{"formula": "Zr6MoRh", "sg": "I4/mmm", "case": "(100) surface, 9.3 Å film", "xc": "hybrid DFT (HSE06)", "calculated VBM–CBM gap [eV]": 0.00}
{"formula": "PbAs2O6", "sg": "P-31m", "case": "calculated at 300 K", "xc": "DFT (r2SCAN)", "lattice thermal conductivity (k_L) [W/(m·K)]": 8.1, "κ_lat without phonon-isotope scattering [W/(m·K)]": 8.1, "lattice thermal conductivity at a grain size of 100 nm [W/(m·K)]": 6.2, "thermal diffusivity due to phonons [mm²/s]": 3.5, "volumetric heat capacity at constant volume [MJ/(m³ K)]": 2.33, "heat-capacity-weighted anharmonic phonon linewidth as a percentage of frequency": 1.3}
{"formula": "Nb3Cr2Ru", "sg": "P4/mmm", "xc": "DFT (r2SCAN)", "atomic volume [Å^3/atom]": 15.1}
{"formula": "amorphous aluminum-oxygen (40 at.% Al and 60 at.% O)", "case": "Ga_{Al} defect, site-averaged", "xc": "hybrid DFT (HSE06)", "remark": "this method failed its lab check; a learned potential made the glass", "(0/+) donor level above the valence band [eV]": 0.48, "(0/+) donor level below the conduction band [eV]": 4.99, "(2−/−) double acceptor level above the valence band [eV]": 4.19, "(2−/−) double acceptor level below the conduction band [eV]": 1.27, "(2−/0) transition level above the valence band [eV]": 4.89, "(2−/0) transition level below the conduction band [eV]": 0.57}
{"formula": "Cs3RbGd4Se8", "sg": "R-3m", "xc": "DFT-PBEsol", "ΔH_f [eV/atom]": -1.75}
{"formula": "Li4BiGaO6", "sg": "C2", "xc": "DFT (r2SCAN)", "avg. Bader vol. (Li) [Å³]": 3.1, "avg. Bader vol. (Bi) [Å³]": 12.0, "avg. Bader vol. (Ga) [Å³]": 7.0, "avg. Bader vol. (O) [Å³]": 14.2}
{"formula": "Ta2Nb7", "sg": "C2/m", "case": "-2% biaxial strain parallel to (100)", "xc": "vdW-DF3-opt2", "average DOS within approximately ±0.2 eV of the Fermi level [states/eV per atom]": 1.478}
{"formula": "Sc4SiS2", "sg": "Cmc2_1", "xc": "DFT (r2SCAN)", "shear modulus [GPa]": 47, "Young's modulus E [GPa]": 119}
{"formula": "CMo2", "sg": "P-3m1", "case": "-0.75% biaxial strain parallel to (10-10)", "xc": "hybrid DFT (HSE06)", "lowest ω_opt(Γ) (< 0 if imaginary) [cm⁻¹]": 205.0}
{"formula": "HfGeS", "sg": "I4/mmm", "xc": "DFT (r2SCAN)", "magnitude of C_Q(Ge) [MHz]": 57.4, "highest Ge NQR frequency [MHz]": 9.50, "principal EFG component V_zz at the S site [×10²¹ V/m²]": -2.17, "quadrupole asymmetry parameter for sulfur": 0.00, "magnitude of C_Q(S) [MHz]": 3.65, "highest S NQR frequency [MHz]": 1.82}
{"formula": "ZrMoSi2", "sg": "Pmc21", "xc": "hybrid DFT (HSE06)", "average DOS within approximately ±0.4 eV of the Fermi level [states/eV per atom]": 0.446, "highest zone-center phonon frequency of the computed cell [cm⁻¹]": 467.4}
{"formula": "La2TlGe2", "sg": "P4/mbm", "xc": "DFT (r2SCAN)", "orbital-resolved DOS at E_F for La 5d (eV⁻¹ per La atom)": 0.57, "orbital-resolved DOS at E_F for La 4f (eV⁻¹ per La atom)": 0.058, "orbital-resolved DOS at E_F for Tl 6s (eV⁻¹ per Tl atom)": 0.11, "orbital-resolved DOS at E_F for Tl 6p (eV⁻¹ per Tl atom)": 0.25, "orbital-resolved DOS at E_F for Ge 4s (eV⁻¹ per Ge atom)": 0.025, "orbital-resolved DOS at E_F for Ge 4p (eV⁻¹ per Ge atom)": 0.17}
{"formula": "Be5Ga2N2S5", "sg": "R3m", "xc": "DFT (r2SCAN)", "incompressibility [GPa]": 119}
{"formula": "zircon-type hafnium silicate (110) covered by bcc niobium(110)", "xc": "r²SCAN+rVV10 with HSE06 band edges", "remark": "this method failed a lab check: a barrier's change between two metals on one substrate", "n-type barrier height [eV]": 1.95, "p-type barrier height [eV]": 5.34}
{"formula": "CsTb2Ag3Te5", "sg": "Cmcm", "xc": "r²SCAN+rVV10", "remark": "4f levels left out", "energy above the ground-state hull [meV/atom]": 0.0, "ρ [g/cc]": 6.90, "ΔH_f (incl. SOC) [eV/atom]": -1.040}
{"formula": "AgSb2Te4", "sg": "R-3m", "xc": "r²SCAN+rVV10", "C11 [GPa]": 71.1, "C12 [GPa]": 31.8, "C13 [GPa]": 25.6, "C33 [GPa]": 41.4, "C44 [GPa]": 14.8, "C14 [GPa]": 5.5}